When La5Co2Al2 (space group Pbam) is calculated with DFT (r2SCAN), the elastic constant (C44) is 33.4 GPa, the elastic constant (C55) is 36.8 GPa and the elastic constant (C66) is 31.6 GPa. We ran DFT (r2SCAN) on GdCd2 intermetallic (space group P6/mmm) and found that its elastic constant (C11) is 127 GPa, its elastic constant (C12) is 37.7 GPa, its elastic constant (C13) is 38.6 GPa, its elastic constant (C33) is 64.7 GPa and its elastic constant (C44) is 25.1 GPa.